ZrAu2Ga intermetallic, (110) thin film, ~9 Å thick, outermost Au replaced by Pd | r2SCAN | vacuum work function: 3.93 eV
AgMoBrCl6 (P1) | r2SCAN+rVV10 | m_h* (DOS): 3.1 m0 | valence band effective density of states N_v at room temperature: 1.3e+20 cm^-3 | energy spacing of the two uppermost valence bands: 0.21 eV
BaSrYWO6 (P2) | HSE06 | calculated E_g^dir: 1.03 eV
orthorhombic inverse perovskite Ca3GeO (Pnma) | r2SCAN + SOC (remark: The undoped crystal's own electrons and holes change the coefficient by 10 μV/K or more up to 10¹⁸ per cm³ at 600 K and up to 10¹⁹ at 900 K, and the second set's often at heavier doping and lower temperature too. Those values hang on the gap, and on giving electrons and holes the same relaxation time. r2SCAN usually makes a gap too narrow. HSE06 gives these bands a gap of 0.65 eV) | undoped Seebeck coefficient at 900 K in the density-of-states scattering model: 35 μV K⁻¹
AcMn2PaO8 (actinium manganese protactinium oxide) (I-4) | HSE06 | calculated band-gap energy: 2.73 eV
CsAgS (cesium silver sulfide) (P4/nmm) | MACE-MPA-0 (machine-learned potential) | Voigt–Reuss–Hill shear modulus: 10.15 GPa | VRH-averaged elastic modulus E: 26.08 GPa | single-crystal elastic constant C11: 39.18 GPa | single-crystal elastic constant C12: 11.16 GPa | single-crystal elastic constant C13: 14.42 GPa | single-crystal elastic constant C33: 25.70 GPa
Cu16In7Al8SbSe16S16 (P1) | r2SCANh | formation energy from the elements: -0.74 eV/atom
Ba3Zn5 (P63/mmc) | r2SCAN | CIELAB lightness L*: 78 | CIE a*: 7 | CIELAB b*: 13 | C*_ab: 15
NaCrSe2 (sodium chromium selenide) (R3m), (11-20) facet, 9.3 Å thick | r2SCAN | average nearest-neighbor distance: 2.570 Å | slab thickness between the outermost nuclei: 7.806 Å | minimum nearest-neighbour distance: 2.409 Å
Ba12Zn5In intermetallic (Immm) | r2SCAN | magnetisation μ_0M: 0.023 T | electron spin polarisation at ε_F: 21 %
ZrSnSe4 (zirconium tin selenide), nanosheet, ε_biax = -1% in plane | PBEsol | calculated band-gap energy: 0.00 eV
R-3m LiRhO2(10-14) on F-43m InP(100) | r2SCAN+rVV10 with HSE06 band edges | ΔE_v (LiRhO2 relative to InP): -0.874 eV | ΔE_c (LiRhO2 relative to InP): 1.13 eV